First-principles data

formula	symmetry	system	theory	remark	result	experiment
Mg2Al2O5	Pmma	interstitial Cu	r2SCAN, against HSE06's band edges	-	EC − ED 1.25 eV; min(ET − EV, EC − ET) for the deepest defect level 1.54 eV	-
SeO2	Cc	-	r2SCAN+rVV10 and r2SCAN	-	Fröhlich coupling constant α for electrons 4.46; Eb (electron polaron) 195 meV; αh 5.79; effective LO phonon energy ħω_LO 39 meV	-
NbPb2Tl3S6	C2/m	-	r2SCAN+rVV10	-	formation energy -0.73 eV atom⁻¹	-
MgNi2	P63/mmc	-	r²SCAN	-	formation energy -0.16 eV atom⁻¹	MgNi2 (MgNi2 type (C36), P63/mmc): formation enthalpy = -55.3 kJ/mol (298 K)
HgBeS2	Pna21	S on Hg's site	r2SCAN with HSE06 band edges	-	ZPL energy for hole capture by the -1 charge state 1.57 eV; relaxation energy for hole capture in charge state -1 0.92 eV; average vibrational quantum for hole capture by a center of charge -1 19 meV; classical nonradiative hole-trapping barrier (defect charge -1 before capture) 0.12 eV; emission peak energy for radiative hole capture in charge state -1 0.66 eV; full width at half maximum of the emission band at 300 K for hole capture at charge -1 0.52 eV	-
Ni2TiSi2	P4/mbm	-	PET-OMat-S (machine-learned potential)	without LO-TO splitting	highest phonon wavenumber at q = 0 (without LO–TO splitting) 379 1/cm	-
Co24Fe5	I-43m	-	r²SCAN	-	Js 2.11 T; electron spin polarisation at εF -73 %	-
PdCoCa2N	P4/mmm	-	r²SCAN	-	D(EF) 0.083 per eV per atom	-